First-principles data

[r²SCAN+rVV10] Cs3SbBr7 (P4/mbm): net magnetic moment = 0.00 μB/formula unit
[HSEsol] B2 CoZr (remark: not the ground state): net magnetic moment = 1.01 μB/formula unit